Within HSE06, L12 FePd₃ (uniaxial strain ε = -2.4% along [110]) is found to have a mean atomic volume of 14.4 Å³/atom.